1. ordered Sr₀.₅Ca₀.₅Au₂ (P6/mmm), (10-10) surface, terminated by 2 Au over SrCa: r2SCAN specific surface energy 0.9 J m-2
2. Ca₂Eu₂P₂O (I4/mmm): r2SCAN formation energy -1.9 eV/atom
3. Hg3S2Te (Cc), Cc order: HSE06 (remark: doubtful: it includes the strain energy of another functional's geometry) total energy with respect to the Imm2-ordered phase -0.757 meV atom⁻¹
4. RbTi₂Cl₆ (C2/m): r2SCAN+U+rVV10 energy above the hull (EAH) 20 meV atom⁻¹, crystallographic density D_x 2.54 g/cc
5. HBO2 (C2): r2SCAN high-frequency dielectric constant ε_∞ 2.72, lowest Γ-point optical vibrational wavenumber 237 cm⁻¹, frequency of the highest optical mode at the Γ point (LO–TO splitting included) 3577 cm⁻¹
6. K₃USe₄ (P2/c): HSE06 computed minimum direct band gap 2.19 eV
7. BiIrSe (P2₁3): HSE06 + SOC number density of carriers of each sign without doping at 600 K 6.2e+15 cm⁻³, number density of carriers of each sign without doping at 900 K 3.7e+17 cm⁻³
8. Ti₄CoZn₃ (P4/mmm), (110) surface, 6.4 Å film: r2SCAN density of states within about 0.2 eV of the Fermi energy 0.637 states/eV per atom, degree of spin polarisation around E_F -18.25 %, maximum local spin moment 1.673 μB
9. MgP₂ (Cmce), n-type carriers: HSE06 + SOC largest ratio of power factor to scattering time at 300 K 6.7 ×10¹⁰ W/(m K² s), largest ratio of power factor to scattering time at 600 K 25 ×10¹⁰ W/(m K² s), largest ratio of power factor to scattering time at 900 K 52 ×10¹⁰ W/(m K² s)
10. Na7LiTe4 (P-43m): r2SCAN electron effective mass m* 0.24 m_e
11. arsenopyrite (FeAsS), sulfur vacancy defect (Vac_{S}), in the growth that favours it most: r2SCAN with HSE06 band edges formation energy at the VBM for charge state +1 2.47 eV, formation energy at the VBM for charge state 0 3.07 eV, formation energy at the VBM for charge state -1 3.82 eV, formation energy at the VBM for charge state -2 5.01 eV
12. TiN(001) on a Sc₂O₃(110) substrate: r2SCAN+rVV10 (remark: this method failed a lab check: a work of adhesion's change between two substrates) interfacial cleavage energy 1.60 J m-2, work of adhesion (lesser of the work of separation and twice the metal surface energy) 1.60 J m-2, angle of contact 96 °
13. BaAgInSn₂ (I4mm): r2SCAN ε_2 at 3 eV excluding the intraband (Drude) term 13, ε_2 at 5 eV excluding the intraband (Drude) term 4.9
14. Y₃Ag₃Au₂ (P-62m): r2SCAN total DOS at the Fermi energy calculated with SOC 0.51 per eV per atom
15. α-GeTe, +1% uniaxial strain along [11-20]: PET-OMAD-S (machine-learned potential) ΔE vs. the undeformed cell 0.486 meV atom⁻¹, uniaxial stress (tension positive) 0.572 GPa
16. ordered Sn₀.₂₅Ge₀.₁₂₅Si₀.₆₂₅ (P-42m): HSE06 lowest optical-branch frequency at the BZ center (negative for an imaginary mode) 78.54 cm⁻¹
17. stannite-type CuMn₂InSe₄ (I-42m), -1.5% biaxial strain in the (001) plane: AM05 net magnetic moment μ 0.0 Bohr magnetons per atom
18. LiAlSi(110) deposited on cubic CdSe(110): r2SCAN+rVV10 work of separation (WoS) 1.45 J m-2, shortest interatomic distance across the interface 2.51 angstrom, interface dipole barrier -0.484 eV
19. BaAgPdF₆ (P1): HSE06 max. abs. magnetic moment per Pd atom (within atomic spheres) 0.61 μB, max. abs. magnetic moment per F atom (within atomic spheres) 0.12 μB
20. NpAl₄ (Imma), (100) surface, 6.6 Å film: PBEsol (remark: not the ground state) specific surface energy 1.4 J m-2
21. BaIn₂Ga₂ (I4/mmm), +3.6% biaxial strain in the (110) plane: r2SCAN+D3(BJ) density of states within about 0.2 eV of the Fermi energy 0.265 states/eV per atom
22. ZrNiAl (P-62m): r2SCAN net magnetic moment μ 0.0 Bohr magnetons per atom
23. Y₃In (Immm): r2SCAN V/N 30 A^3/atom
24. La₆Ni₃Ag (P2₁/m): r2SCAN average QTAIM charge of La 0.95 e, average QTAIM charge of Ni -1.43 e, average QTAIM charge of Ag -1.38 e
25. P63/m Si3N4(11-20) on I-42d ZnSnAs2(101): r2SCAN+rVV10 with HSE06 band edges VBM of Si₃N₄ relative to ZnSnAs₂ -0.941 eV, CBM of Si₃N₄ relative to ZnSnAs₂ 4.21 eV
26. TlSnSbBr₆ (P4₂nm), 119Sn Mössbauer resonance: r2SCAN+rVV10 Sn isomer shift δ (vs. CaSnO₃ or SnO₂) 4.07 mm/s, electric quadrupole splitting at the tin nucleus 0.14 mm/s, V_zz(Sn) -1.63 ×10²¹ V/m², η_Q(Sn) 0.34
27. Sc₈AsP₃Se₄ (R-3m): r2SCAN ε_2 at 3 eV excluding the intraband (Drude) term 7.9, ε_2 at 5 eV excluding the intraband (Drude) term 9.9
28. Ce₂Ir₅B₂ (R-3m): r2SCAN normalized volume derivative of the magnetic moment, (V/M)(dM/dV) 6.06, inverse volume compressibility 225 GPa
29. Ca3Cr3(PO4)4 (P-1), (010) surface, ending in Cr2O over 2 O, from the bulk band edges: r2SCAN+U surface ionisation energy 5.4 eV
30. Rb₂Se₃(110) deposited on InSe(0001) [P6₃/mmc]: r2SCAN+rVV10 work of separation (WoS) 0.21 J m-2, shortest interatomic distance across the interface 3.28 angstrom, interface dipole barrier -0.40 eV
31. black P (Cmce), Se on P's site, in the growth that favours it most: r2SCAN+rVV10 with HSE06 band edges ΔH_f (E_F = E_VBM + E_g/2) 1.36 eV
32. Mg₂CuZn₂ (Cmc2₁): r2SCAN elastic stiffness C11 151 GPa, elastic stiffness C12 29.9 GPa, elastic stiffness C13 51.2 GPa, elastic stiffness C22 117 GPa, elastic stiffness C23 41.3 GPa, elastic stiffness C33 106 GPa